Simulation summary

Within r²SCAN, α-HoSF is found to have a u_rms of Ho along c at 298 K of 0.073 angstrom, an rms thermal displacement of Ho atoms normal to the c axis at 298 K of 0.066 angstrom, a u_rms of S along c at 298 K of 0.073 angstrom, an rms thermal displacement of S atoms normal to the c axis at 298 K of 0.071 angstrom, a u_rms of F along c at 298 K of 0.082 angstrom and an rms thermal displacement of F atoms normal to the c axis at 298 K of 0.088 angstrom.

RbCr3S5 in C2/m was studied in r²SCAN, where its square root of the a-axis mean-square displacement of S at 298 K equals 0.085 angstrom, its square root of the b-axis mean-square displacement of S at 298 K equals 0.076 angstrom and its u_rms of S along c at 298 K equals 0.081 angstrom.

Within r²SCAN, zinc silicate (Zn2SiO4) in Pbca is found to have a square root of the a-axis mean-square displacement of O at 298 K of 0.088 angstrom, a square root of the b-axis mean-square displacement of O at 298 K of 0.088 angstrom and a u_rms of O along c at 298 K of 0.089 angstrom.

TbTlP2Se6 in P2_1 was studied in r2SCAN+rVV10, where its square root of the a-axis mean-square displacement of P at 298 K equals 0.103 angstrom, its square root of the b-axis mean-square displacement of P at 298 K equals 0.102 angstrom, its u_rms of P along c at 298 K equals 0.108 angstrom, its square root of the a-axis mean-square displacement of Se at 298 K equals 0.119 angstrom, its square root of the b-axis mean-square displacement of Se at 298 K equals 0.123 angstrom and its u_rms of Se along c at 298 K equals 0.121 angstrom.

Li2B2S5 in Cmcm was studied in r²SCAN, where its square root of the a-axis mean-square displacement of S at 298 K equals 0.139 angstrom, its square root of the b-axis mean-square displacement of S at 298 K equals 0.130 angstrom and its u_rms of S along c at 298 K equals 0.152 angstrom.

PdCuTeO6 in C2/c was studied in r²SCAN, where its square root of the a-axis mean-square displacement of Te at 298 K equals 0.056 angstrom, its square root of the b-axis mean-square displacement of Te at 298 K equals 0.056 angstrom, its u_rms of Te along c at 298 K equals 0.068 angstrom, its square root of the a-axis mean-square displacement of O at 298 K equals 0.077 angstrom, its square root of the b-axis mean-square displacement of O at 298 K equals 0.076 angstrom and its u_rms of O along c at 298 K equals 0.082 angstrom.

CuEuSeF in P4/nmm was studied in r²SCAN, where its u_rms of F along c at 298 K equals 0.111 angstrom and its rms thermal displacement of F atoms normal to the c axis at 298 K equals 0.100 angstrom.

Within r2SCAN+rVV10, Ba4TeS3 in Cmmm is found to have a square root of the a-axis mean-square displacement of Ba at 298 K of 0.105 angstrom, a square root of the b-axis mean-square displacement of Ba at 298 K of 0.109 angstrom, a u_rms of Ba along c at 298 K of 0.104 angstrom, a square root of the a-axis mean-square displacement of Te at 298 K of 0.099 angstrom, a square root of the b-axis mean-square displacement of Te at 298 K of 0.102 angstrom and a u_rms of Te along c at 298 K of 0.102 angstrom.

SrInF5 in C2/c was studied in r²SCAN, where its square root of the a-axis mean-square displacement of Sr at 298 K equals 0.095 angstrom, its square root of the b-axis mean-square displacement of Sr at 298 K equals 0.098 angstrom, its u_rms of Sr along c at 298 K equals 0.100 angstrom, its square root of the a-axis mean-square displacement of In at 298 K equals 0.091 angstrom, its square root of the b-axis mean-square displacement of In at 298 K equals 0.091 angstrom and its u_rms of In along c at 298 K equals 0.087 angstrom.

ZnNi3O7 in R-3 was studied in r2SCAN+U, where its u_rms of Zn along c at 298 K equals 0.079 angstrom, its rms thermal displacement of Zn atoms normal to the c axis at 298 K equals 0.079 angstrom, its u_rms of Ni along c at 298 K equals 0.074 angstrom, its rms thermal displacement of Ni atoms normal to the c axis at 298 K equals 0.054 angstrom, its u_rms of O along c at 298 K equals 0.084 angstrom and its rms thermal displacement of O atoms normal to the c axis at 298 K equals 0.071 angstrom.

Within r²SCAN, liberite (lithium beryllium silicate) is found to have a square root of the a-axis mean-square displacement of Li at 298 K of 0.103 angstrom, a square root of the b-axis mean-square displacement of Li at 298 K of 0.097 angstrom, a u_rms of Li along c at 298 K of 0.097 angstrom, a square root of the a-axis mean-square displacement of Be at 298 K of 0.072 angstrom, a square root of the b-axis mean-square displacement of Be at 298 K of 0.072 angstrom and a u_rms of Be along c at 298 K of 0.073 angstrom.

Within r2SCAN+U, FeLi2F5 in C2/c is found to have a square root of the a-axis mean-square displacement of F at 298 K of 0.118 angstrom, a square root of the b-axis mean-square displacement of F at 298 K of 0.106 angstrom and a u_rms of F along c at 298 K of 0.114 angstrom.